DFT (r2SCAN) run on Zr₂SiN₄ [Fd3̄m, no. 227] finished: density = 5.36 g/cm³, E_coh per atom = 6.35 eV atom⁻¹, total density of states (TDOS) at EF = 0.157 per eV per atom
r²SCAN+rVV10 run on amorphous Sn68In16Zn16 oxide (remark: a learned potential made the glass) finished: density = 6.51 g/cm³
DFT (r2SCAN) run on LiRhSi [P4/nmm, no. 129] finished: density = 4.74 g/cm³, energy relative to the most stable decomposition products = 60 meV atom⁻¹, E_coh per atom = 4.59 eV atom⁻¹, total density of states (TDOS) at EF = 0.19 per eV per atom
DFT (r2SCAN) run on CoFe₃Al₈N₁₂ [P3m1, no. 156] finished: density = 4.02 g/cm³, energy relative to the most stable decomposition products = 43 meV atom⁻¹, E_coh per atom = 5.46 eV atom⁻¹, total density of states (TDOS) at EF = 0.06 per eV per atom
DFT (r2SCAN) run on Fe₅Ir [C2/m, no. 12] finished: density = 10.58 g/cm³, mean NN distance = 2.497 angstrom, lattice constant a = 9.249 angstrom, b lattice parameter = 2.900 angstrom, unit cell dimension c = 5.815 angstrom, β (conventional cell) = 108.5 deg
DFT (r2SCAN) run on LaCoSb₂ [P4/nmm, no. 129] finished: density = 7.39 g/cm³
DFT (r2SCAN) run on LaY₉Sc₂ [P4/mmm, no. 123] finished: density = 4.39 g/cm³
DFT (r2SCAN) run on LiCu₂Al [Fm3̄m, no. 225] finished: density = 5.39 g/cm³, E_coh per atom = 3.45 eV atom⁻¹, total density of states (TDOS) at EF = 0.265 per eV per atom
hybrid DFT (HSE06) run on Cs2SeTe2 [Cmc21] finished: density = 4.259 g/cm³, mean NN distance = 3.019 angstrom, lattice constant a = 8.540 angstrom, b lattice parameter = 12.60 angstrom, unit cell dimension c = 8.694 angstrom, avg. NN distance (Te) = 2.574 angstrom
hybrid DFT (HSE06) run on potassium neodymium tungstate (KNdW₂O₈) [C2/m, no. 12] finished: density = 6.72 g/cm³, energy relative to the most stable decomposition products = -36 meV atom⁻¹
DFT (r2SCAN) run on TiV2Au [Ama2] finished: density = 9.47 g/cm³
DFT (r2SCAN) run on LaRhGe [P21/c] finished: density = 7.95 g/cm³, energy relative to the most stable decomposition products = -1 meV atom⁻¹, E_coh per atom = 5.40 eV atom⁻¹, total density of states (TDOS) at EF = 0.27 per eV per atom
DFT (r2SCAN) run on double perovskite LiLa₂NbO₆ finished: density = 6.10 g/cm³, E_coh per atom = 6.61 eV atom⁻¹
r²SCAN+rVV10 run on YMoB4 [Pbam] finished: density = 5.99 g/cm³, energy relative to the most stable decomposition products = -42 meV atom⁻¹, E_coh per atom = 6.61 eV atom⁻¹
DFT (r2SCAN) run on CaMg₅Bi₃ [P3̄m1, no. 164] finished: density = 5.06 g/cm³, energy relative to the most stable decomposition products = 68 meV atom⁻¹, E_coh per atom = 2.36 eV atom⁻¹, total density of states (TDOS) at EF = 0.20 per eV per atom
DFT (r2SCAN) run on Ce₂NBr [R3̄m, no. 166] finished: density = 7.01 g/cm³, energy relative to the most stable decomposition products = 10 meV atom⁻¹, E_coh per atom = 5.16 eV atom⁻¹, total density of states (TDOS) at EF = 0.37 per eV per atom
hybrid DFT (HSE06) run on CsRbH2BrCl3 [C2] finished: density = 2.741 g/cm³, mean NN distance = 2.060 angstrom, lattice constant a = 8.915 angstrom, b lattice parameter = 10.48 angstrom, unit cell dimension c = 6.873 angstrom, β (conventional cell) = 129.9 deg
DFT (r2SCAN) run on GeSi₂O₂ [P222₁, no. 17], without spin polarization finished: density = 3.20 g/cm³, E_coh per atom = 5.52 eV atom⁻¹
r²SCAN+rVV10 run on amorphous Ge13As8Te72Se7 (remark: a learned potential made the glass) finished: density = 5.380 g/cm³, elastic modulus = 18.204 GPa, mean coordination = 2.430, average bond distance = 2.682 angstrom, ΔEf = 0.071 eV atom⁻¹
DFT (r2SCAN) run on MgAl₂GeO₆ [R3, no. 146] finished: density = 4.540 g/cm³, mean NN distance = 1.873 angstrom, lattice constant a = 4.864 angstrom, unit cell dimension c = 13.22 angstrom, average Al-site bond length (6 nearest neighbors) = 1.926 angstrom
r²SCAN+rVV10 run on glassy Zr₀.₆₁Ti₀.₂₁Y₀.₁₈O₁.₉₁ (remark: a learned potential made the glass) finished: density = 5.131 g/cm³, elastic modulus = 129.060 GPa, average cation coordination number = 6.338, average bond distance = 2.131 angstrom, ΔEf = -3.631 eV atom⁻¹
hybrid DFT (HSE06) run on Ca₃SrNb₂O₉ [P3̄m1, no. 164] finished: density = 3.975 g/cm³, mean NN distance = 2.076 angstrom, lattice constant a = 5.659 angstrom, unit cell dimension c = 8.098 angstrom, average first-shell bond length around the Ca site = 2.746 angstrom
DFT (r2SCAN) run on Pb₃HgS₄ [P1, no. 1] finished: density = 7.460 g/cm³, mean NN distance = 2.660 angstrom, lattice constant a = 7.345 angstrom, b lattice parameter = 8.194 angstrom, unit cell dimension c = 8.428 angstrom, average first-shell bond length around the S site = 2.950 angstrom
r²SCAN+rVV10 run on amorphous As31Ge25Se44 (remark: a learned potential made the glass) finished: density = 4.47 g/cm³
DFT (r2SCAN) run on non-crystalline Fe₀.₄₁Zr₀.₁₉Co₀.₁₈P₀.₂₂ (remark: a learned potential made the glass) finished: density = 7.01 g/cm³
DFT (r2SCAN) run on non-crystalline Cu₀.₅Zr₀.₂₉Au₀.₁₁Si₀.₁ (remark: a learned potential made the glass) finished: density = 8.739 g/cm³, ΔEf = -0.241 eV atom⁻¹
DFT (r2SCAN) run on La₃BiO₆ [R3̄, no. 148] finished: density = 6.61 g/cm³, energy relative to the most stable decomposition products = 56 meV atom⁻¹, E_coh per atom = 6.17 eV atom⁻¹
hybrid DFT (HSE06) run on CaPdCl₄ [I4/mcm, no. 140] finished: density = 3.372 g/cm³, mean NN distance = 2.413 angstrom, lattice constant a = 6.783 angstrom, unit cell dimension c = 12.35 angstrom, average Pd-site bond length (4 nearest neighbors) = 2.314 angstrom
DFT (r2SCAN) run on Ag₂Au₇Al₂ [Imm2, no. 44] finished: density = 14.4 g/cm³
DFT (r2SCAN) run on B3 aluminum arsenide finished: density = 3.70 g/cm³, E_coh per atom = 3.86 eV atom⁻¹; vs expt.: density 3.729 g/cm³ (300 K), cohesive energy 178 kcal/mol (four-coordinate structure)
hybrid DFT (HSE06) run on Rb18La5TiSb12O36 [C2/m] finished: density = 4.70 g/cm³, energy relative to the most stable decomposition products = 31 meV atom⁻¹
r²SCAN+rVV10 run on Sn2TaO6 [Pnna] finished: density = 7.64 g/cm³, energy relative to the most stable decomposition products = 11 meV atom⁻¹, E_coh per atom = 5.96 eV atom⁻¹